When rhombohedral Ba<sub>4</sub>SrTe<sub>5</sub> (space group #166) is calculated with r2SCAN+SOC, the Seebeck coefficient S<sub>a</sub> of the undoped material at 900 K is -347 uV/K. We ran HSE06+SOC on Ca4Ni3C5 (space group C2/m) and found that its intrinsic S at 600 K is -7 uV/K and its intrinsic S at 900 K is -16 uV/K.